DFT results

Q: What does r2SCAN give for CsYSeTe (R3m)?
A: The unit-cell volume (hexagonal axes) is 432.4 Å³, the number of formula units Z is 3 and the volume per atom is 36.03 Å³.

Task: estimate the HSE06 result for Fe2CoGe (P4/mmm).
Answer: unit-cell volume 51.46 Å³ and number of formula units Z 1

Task: estimate the PET-OMAD-S (machine-learned potential) result for Mg7HgSe6Te2 (Amm2).
Answer: unit-cell volume (32 atoms) 899.7 Å³

Task: estimate the HSEsol result for AgIn3Sb2Te2 (P-4m2).
Answer: unit-cell volume 267.4 Å³ and number of formula units Z 1

Task: estimate the LDA result for the indium gallium aluminum selenide InGa$_5$Al$_2$Se$_8$ (P3m1).
Answer: unit-cell volume 385.3 Å³ and number of atoms in the cell 16

Task: estimate the modified Tersoff (force field) result for silicon-XII (remark: doubtful: it relaxed to a cell whose proportions differ from the given one's by over 8%).
Answer: unit-cell volume (hexagonal axes, 24 atoms) 427.0 Å³

Task: estimate the r2SCAN result for Ti4NbIn3 (I4/mmm).
Answer: unit-cell volume (16 atoms) 295.0 Å³

Q: What does r2SCAN give for TiAl (titanium aluminide) (R-3m)?
A: The unit-cell volume (hexagonal axes) is 99.54 Å³ and the number of formula units Z is 3.

Q: What does r2SCAN+rVV10 give for TiMoSTe$_3$ (Cm)?
A: The unit-cell volume (Z = 2) is 296.1 Å³.

Q: What does PBEsol give for Mn$_9$Cu$_3$C$_2$N (P-3m1)?
A: The unit-cell volume is 160.1 Å³, the number of atoms in the cell is 15 and the volume per atom is 10.67 Å³.

Q: What does r2SCAN give for intermetallic Ba$_2$Ca$_4$AlPb (P-1)?
A: The unit-cell volume (16 atoms) is 645.7 Å³.

Task: estimate the SevenNet-0 (machine-learned potential) result for Li4RhH4 (I4/m) (remark: doubtful: it relaxed to a cell whose proportions differ from the given one's by over 8%).
Answer: unit-cell volume 163.8 Å³ and number of atoms in the cell 18

Q: What does PET-OMat-S (machine-learned potential) give for the gallium tin telluride Ga$_2$SnTe (I-42d)?
A: The unit-cell volume (Z = 4) is 502.9 Å³ and the volume per atom is 31.43 Å³.

Q: What does r2SCAN+U give for the barium cobalt titanium oxide Ba$_{16}$Co$_{15}$TiO$_{48}$ (P-1)?
A: The unit-cell volume is 1074 Å³, the number of atoms in the cell is 80 and the volume per atom is 13.43 Å³.

Q: What does r2SCAN give for Chevrel-phase Mo$_3$Se$_4$?
A: The unit-cell volume (hexagonal axes, 42 atoms) is 931.6 Å³.

Task: estimate the r2SCAN+rVV10 result for the radium lead sulfide Ra$_4$PbS$_5$ (I4).
Answer: unit-cell volume 680.8 Å³ and number of formula units Z 2

Q: What does r2SCAN+U give for Ba2MnSiO6 (P21/m)?
A: The unit-cell volume is 287.2 Å³ and the number of formula units Z is 2.

Task: estimate the PET-OMat-S (machine-learned potential) result for the tin lead silicide Sn$_3$PbSi$_2$ (Imm2).
Answer: unit-cell volume (12 atoms) 381.4 Å³ and volume per atom 31.78 Å³

Q: What does LDA give for Pt2PdNiSi4 (Pm)?
A: The unit-cell volume is 111.0 Å³ and the number of formula units Z is 1.

Q: What does PBEsol give for the manganese cobalt boride MnCoB$_2$ (Pmn2$_1$)?
A: The unit-cell volume (8 atoms) is 62.40 Å³.

Task: estimate the PBEsol result for Ga$_3$AlP$_2$As$_2$ (Cm).
Answer: unit-cell volume 342.5 Å³ and number of formula units Z 2

Q: What does r2SCAN give for cubic perovskite rubidium lead iodide?
A: The unit-cell volume (5 atoms) is 254.2 Å³.

Task: estimate the PET-MAD-S 1.6 (machine-learned potential) result for the rubidium yttrium cadmium nitride RbYCdN$_2$ (P-4m2).
Answer: unit-cell volume 118.6 Å³ and number of atoms in the cell 5

Q: What does r2SCAN+D3(BJ)-ATM give for intermetallic NbVMo$_3$ (Cmcm)?
A: The unit-cell volume is 307.9 Å³ and the number of formula units Z is 4.

Task: estimate the vdW-DF-cx result for the cesium lanthanum telluride Cs$_2$La$_2$Te$_3$ (R-3m).
Answer: unit-cell volume (hexagonal axes) 959.1 Å³ and number of atoms in the cell 21

Q: What does PET-MAD-S 1.6 (machine-learned potential) give for TaNbGe$_2$Si$_2$ (Amm2)?
A: The unit-cell volume is 183.4 Å³ and the number of formula units Z is 2.

Q: What does r2SCAN give for La$_2$Lu$_3$YMoSb$_2$ (Pmm2)?
A: The unit-cell volume is 266.5 Å³, the number of formula units Z is 1 and the volume per atom is 29.61 Å³.

Task: estimate the PBE result for the lutetium iron carbide Lu$_5$Fe$_{19}$C$_6$ (P6/mmm).
Answer: unit-cell volume (Z = 1) 355.2 Å³

Task: estimate the LDA result for intermetallic CdMg (P-6m2).
Answer: unit-cell volume 40.02 Å³ and number of formula units Z 1

Q: What does r2SCAN-L give for intermetallic Ag$_2$AuIn (P4/mmm)?
A: The unit-cell volume is 75.70 Å³, the number of atoms in the cell is 4 and the volume per atom is 18.92 Å³.

Q: What does AM05 give for intermetallic NiAuSn (I4/mmm)?
A: The unit-cell volume is 202.7 Å³ and the number of formula units Z is 4.

Task: estimate the r2SCAN+U result for BiCo$_2$BP$_2$O$_{10}$ (P2$_1$/m).
Answer: unit-cell volume 349.8 Å³, number of formula units Z 2 and volume per atom 10.93 Å³